Simulation summary

| compound | space group | case | method | 900 K Seebeck coefficient when doped to 1e+18 carriers per cubic centimeter [μV/K] | 900 K Seebeck coefficient when doped to 1e+19 carriers per cubic centimeter [μV/K] | 900 K Seebeck coefficient when doped to 1e+20 carriers per cubic centimeter [μV/K] | 900 K Seebeck coefficient when doped to 1e+21 carriers per cubic centimeter [μV/K] |
|---|---|---|---|---|---|---|---|
| orthorhombic BaZnCl4 | Pbcn, No. 60 | free holes | r2SCAN + spin-orbit coupling | 806 | 607 | 410 | 221 |